Task: estimate the r²SCAN+rVV10 result for C8H10N2 in P21/c, monoclinic.
Answer: C phonon band center 827 cm⁻¹, H phonon band center 1702 cm⁻¹ and N phonon band center 513 cm⁻¹

Task: estimate the r²SCAN+rVV10 result for Ba3SiS5 in Pnma, orthorhombic.
Answer: Ba phonon band center 85 cm⁻¹, Si phonon band center 409 cm⁻¹ and S phonon band center 217 cm⁻¹

Task: estimate the r2SCAN meta-GGA result for MgHg2 in I4/mmm, tetragonal.
Answer: Mg phonon band center 152 cm⁻¹ and Hg phonon band center 59 cm⁻¹

Q: What does r2SCAN meta-GGA give for Zr2Pd2InBi in I-42d, tetragonal?
A: The Zr phonon band center is 159 cm⁻¹, the Pd phonon band center is 145 cm⁻¹, the In phonon band center is 133 cm⁻¹ and the Bi phonon band center is 103 cm⁻¹.

Task: estimate the r2SCAN meta-GGA result for Zn3BeS4 in I-42m, tetragonal.
Answer: Zn phonon band center 153 cm⁻¹, Be phonon band center 472 cm⁻¹ and S phonon band center 283 cm⁻¹

Q: What does r2SCAN meta-GGA give for BaPr2PdO5 in P4/mbm, tetragonal?
A: The Ba phonon band center is 84 cm⁻¹, the Pr phonon band center is 148 cm⁻¹, the Pd phonon band center is 208 cm⁻¹ and the O phonon band center is 364 cm⁻¹.

Task: estimate the r2SCAN meta-GGA result for FeSeS in Pmn21.
Answer: Fe phonon band center 274 cm⁻¹, Se phonon band center 209 cm⁻¹ and S phonon band center 319 cm⁻¹

Task: estimate the r2SCAN meta-GGA result for YbRh in Pm-3m.
Answer: Yb phonon band center 101 cm⁻¹ and Rh phonon band center 115 cm⁻¹

Task: estimate the r2SCAN meta-GGA result for Cu3Au-type Mn3Rh.
Answer: Mn phonon band center 190 cm⁻¹ and Rh phonon band center 147 cm⁻¹

Q: What does r²SCAN+U give for FeH2P2O7 in C2/c?
A: The Fe phonon band center is 196 cm⁻¹, the H phonon band center is 1586 cm⁻¹, the P phonon band center is 640 cm⁻¹ and the O phonon band center is 520 cm⁻¹.

Q: What does r2SCAN meta-GGA give for scheelite SrWO4 in I41/a?
A: The Sr phonon band center is 138 cm⁻¹, the W phonon band center is 193 cm⁻¹ and the O phonon band center is 454 cm⁻¹.

Task: estimate the r2SCAN meta-GGA result for Zn2P2S7 in C2.
Answer: Zn phonon band center 139 cm⁻¹, P phonon band center 401 cm⁻¹ and S phonon band center 257 cm⁻¹

Q: What does r²SCAN+rVV10 give for Bi2MnS4 in Fd-3m, cubic?
A: The Bi phonon band center is 75 cm⁻¹, the Mn phonon band center is 152 cm⁻¹ and the S phonon band center is 203 cm⁻¹.

Q: What does r2SCAN meta-GGA give for Co8Al in I4/mmm?
A: The Co phonon band center is 209 cm⁻¹ and the Al phonon band center is 300 cm⁻¹.

Task: estimate the r2SCAN meta-GGA result for Mg5ZnO6 in C2/m, monoclinic.
Answer: Mg phonon band center 347 cm⁻¹, Zn phonon band center 183 cm⁻¹ and O phonon band center 438 cm⁻¹

Q: What does r2SCAN meta-GGA give for InSbS4 in Imma, orthorhombic?
A: The phonon band center is 203 cm⁻¹, the Debye temp. (from avg. phonon frequency) is 390 K, the widest gap in the phonon density of states is 11 cm⁻¹, the E_ZPE is 37.8 meV/atom and the heat capacity per unit mass at constant volume and 298 K is 0.374 J g⁻¹ K⁻¹.